We ran r²SCAN on Pd2ZnAl in P4/mmm, tetragonal and found that its average Bader volume per Pd atom is 19.3 Å3, its average Bader volume per Zn atom is 11.6 Å3 and its average Bader volume per Al atom is 6.1 Å3.

When n-type carriers in SrPd in Cmcm, orthorhombic is calculated with r2SCAN+SOC (remark: The undoped crystal's own electrons and holes change the coefficient by 10 μV/K or more up to 10²⁰ per cm³ at 300 K, up to 10²¹ at 600 K and up to 10²¹ at 900 K, and the second set's often at heavier doping and lower temperature too. Those values hang on the overlap, and on giving electrons and holes the same relaxation time), the thermopower at 600 K for a doping level of 1e+18 cm⁻³ is -14 μV K⁻¹, the thermopower at 600 K for a doping level of 1e+19 cm⁻³ is -15 μV K⁻¹, the thermopower at 600 K for a doping level of 1e+20 cm⁻³ is -21 μV K⁻¹ and the thermopower at 600 K for a doping level of 1e+21 cm⁻³ is -46 μV K⁻¹.

We ran PBEsol on AuPb in P21/m, monoclinic and found that its theoretical energy gap is 0.0 eV.

We ran the study of a defect (r2SCAN, against HSE06's band edges, with one trapped carrier's self-interaction removed) on the sodium interstitial (Na_i) in SiO2 in Ia-3, cubic and found that its defect formation energy E_f (EF at midgap, most favorable chemical potentials) is 0.18 eV and its interstitial incorporation energy of sodium from its elemental phase, with the Fermi level at the centre of the band gap is -0.85 eV.

We ran HSE06 on LaPtIn3 in I4mm (+2% biaxial strain in the (001) plane, other dimensions held) (remark: without LO-TO splitting) and found that its highest-frequency Γ mode without LO–TO splitting is 181 cm⁻¹.

We ran HSE06+SOC on free holes in CaPo in Fm-3m, cubic and found that its thermopower at 900 K for a doping level of 1e+18 cm⁻³ is 543 μV K⁻¹, its thermopower at 900 K for a doping level of 1e+19 cm⁻³ is 348 μV K⁻¹ and its thermopower at 900 K for a doping level of 1e+20 cm⁻³ is 166 μV K⁻¹.

We ran r²SCAN on Lu2Cu(SO4)2(TeO3)2 in P-1, triclinic (T = 300 K) and found that its phonon thermal conductivity (κph) is 2.0 W m⁻¹ K⁻¹, its lattice thermal conductivity κ_pure of isotopically pure material is 2.0 W m⁻¹ K⁻¹, its phonon thermal conductivity for a grain size of 100 nm is 1.5 W m⁻¹ K⁻¹, its lattice thermal diffusivity αL is 0.96 mm²/s, its ρc_v is 2.09 MJ/(m³ K) and its heat-capacity-weighted relative anharmonic linewidth (% of phonon frequency) is 3.2.

When LaOsGeSi in P21/m, monoclinic is calculated with r²SCAN, the N(EF) with SOC is 0.38 per eV per atom.